First-principles data

[r2SCAN meta-GGA] Hf₃O₃N₂ [Cmcm]: electron DOS effective mass = 2.6 m_0, N_C (300 K) = 1.1e+20 per cm³, energy distance from the lowest conduction band to the next = 0.00 eV, valence-band hole effective mass = 1.2 m_0, density of states effective mass of holes = 1.5 m_0, effective density of states in the valence band at 300 K = 4.6e+19 per cm³
[r2SCAN meta-GGA] Sc₃GaO [Cmcm]: ΔE_f = -1.65 eV/atom
[r²SCAN with HSE06 band edges] CsSb(PO₄)₂ [P3̄], O-site vacancy, Wyckoff position 2d (1/3, 2/3, 0.15), most favorable growth conditions for the defect (remark: further charges may be stable): defect formation energy ΔH_D,q (q = +1, E_F = E_V) = -0.05 eV, defect formation energy ΔH_D,q (q = 0, E_F = E_V) = 2.19 eV
[r²SCAN+SOC] LiMgAsO₄ [Pnma]: E_g (r2SCAN+SOC) = 4.57 eV
[r²SCAN+U] Ba₃Ce₂O₅Cl₂ [I4/mmm]: mean atomic volume = 22.2 A^3/atom
[r2SCAN meta-GGA] MnFe₂Rh₉ [P4/mmm]: Bader partial charge averaged over Mn sites = 0.92 e, Bader partial charge averaged over Fe sites = 0.79 e, Bader partial charge averaged over Rh sites = -0.28 e
[r²SCAN+rVV10] C₅H₆N₂OS [P2₁/c]: conduction-band effective mass = 3.50 m_0
[HISS] DyLi₂Pb [Fm3̄m], lattice fixed to that of DyPd₂Pb: calculated energy gap = 0.00 eV
[r2SCAN meta-GGA] Ba₂Li₃Ge [R3̄m], lattice fixed to that of Ba₂Mg₃Ge: density of states within about 0.2 eV of the Fermi energy = 1.071 states/eV per atom
[r²SCAN+rVV10] Ba₅CaTe₆ [C2/m]: average on-site force constant of Ba = 62 N/m, average on-site force constant of Ca = 40 N/m, average on-site force constant of Te = 57 N/m
[r2SCAN meta-GGA] La₂Ag₃Au [Pmm2]: absorption cross section per unit volume of a small sphere in water from 400 to 700 nm = 36 μm²/μm³, absorption cross section per unit volume of a small sphere in water from 700 to 1350 nm = 3.8 μm²/μm³
[PET-OMAD-S (machine-learned potential)] Ca₄TeSeF₄ [Cmmm], +2% (001) biaxial strain: lowest Γ-point phonon frequency excluding acoustic modes (imaginary reported as negative) = -67.59 cm-1
[r2SCAN meta-GGA] Ag₁₈CuN₆Se₅O₁₈ [P3], (101̄0) surface plane: surface energy γ = 0.46 J/m²
[TASK] HfSn₂GeO₈ [Immm]: harmonic mean of the directional hole effective masses = 1.595 m_0
[r2SCAN meta-GGA] La₃Rh₂Cu₄ [C2/m]: Bader partial charge averaged over La sites = 1.48 e, Bader partial charge averaged over Rh sites = -1.20 e, Bader partial charge averaged over Cu sites = -0.51 e
[r²SCAN+rVV10] Tl₃IBr₂ [Immm]: calculated energy gap = 2.17 eV
[r2SCAN meta-GGA] Eu2Pt3CuSi4 [P-4m2]: bare plasma frequency ω_pl = 3.06 eV, v_F,rms = 3.31 ×10⁵ m/s, ρ·λ = 18.8 ×10⁻¹⁶ Ω m², ω_p,min = 2.14 eV, maximum Drude plasma frequency = 3.43 eV, product of resistivity and electron mean free path along the most favourable axis = 15.7 ×10⁻¹⁶ Ω m²
[r²SCAN+U] CuMnVO₄ [Cmcm], (100) surface plane, half a plane of O termination above CuMnVO₂, 2 O and CuMnVO₂: magnetic moment within the atomic spheres of the uppermost Mn atoms = 4.01 μ_B
[r2SCAN meta-GGA] Na₃Au(S₂O₃)₂·2H₂O [P2₁/c]: n(O 2p) per atom summed over filled states = 4.9, band center ε_2p − E_VBM of occupied O states = -3.99 eV
[DFT-LDA] MnO₄ [P2/m], ferromagnetic (001) planes stacked antiferromagnetically: net magnetic moment μ = 0.00 Bohr magnetons per atom
[r2SCAN meta-GGA] Sc₂RuIn [P4/mmm]: maximum ρλ over the transport axes = 23.6 ×10⁻¹⁶ Ω m²
[r²SCAN+rVV10] Rb2Po5 [C2/m]: imaginary part of the dielectric constant due to interband transitions at 0.5 eV = 27, imaginary part of the dielectric constant due to interband transitions at 0.75 eV = 20, imaginary part of the dielectric constant due to interband transitions at 1 eV = 12, imaginary part of the dielectric constant due to interband transitions at 1.25 eV = 7.8, imaginary part of the dielectric constant due to interband transitions at 1.5 eV = 7.6, imaginary part of the dielectric constant due to interband transitions at 2 eV = 15
[r2SCAN meta-GGA] GaCr₅Se₈ [C2/m]: n(Ga 4s) per atom summed over filled states = 1.9, band center ε_4s − E_VBM of occupied Ga states = -4.94 eV, n(Ga 4p) per atom summed over filled states = 0.8, n(Cr 3d) per atom summed over filled states = 4.7, band center ε_3d − E_VBM of occupied Cr states = -2.41 eV, n(Se 4p) per atom summed over filled states = 4.6
[PET-OMAD-S+D3(BJ) (machine-learned potential)] CsRbS₂ [Pmc2₁]: lowest Γ-point phonon frequency excluding acoustic modes (imaginary reported as negative) = 35.69 cm-1